NbRh (P2/m) by DFT (r2SCAN) => unit cell volume 94.08 Å³, number of atoms in the cell 6
CdS (P6₃mc) by CHGNet 0.3.0 (machine-learned potential) => unit cell volume 209.7 Å³, number of atoms in the cell 8